Calculated properties

When β-Cu2HgI4 is calculated with r2SCAN+rVV10 and r2SCAN, the largest longitudinal e is 0.29 C/m², the largest longitudinal d is 10.7 pC/N, the largest shear d is 20.5 pC/N, the size of hydrostatic d is 0.0 pC/N, the largest longitudinal g is 124 mV m/N and the largest thickness coupling k2 is 2.3 %. We ran r2SCAN+U on Y2MnSbO7 in Imma and found that its site moments (Mn) is 3.42 μB. When LuAlSn in P-6m2 is calculated with DFT (r2SCAN), the formation energy is -0.33 eV/atom. We ran DFT (r2SCAN) on Sr4Ce3PuN8 in R-3m and found that its volume is 17.0 Å³/atom.